Calculated properties

DFT-r2SCAN run on BaAl2Sn2 [P4/nmm] finished: main component Vzz of the EFG tensor at Ba = -1.02 ×10²¹ V/m², Ba-site field-gradient asymmetry parameter = 0.00, absolute value of the nuclear quadrupole coupling constant of barium = 5.83 MHz, highest Ba NQR frequency = 2.92 MHz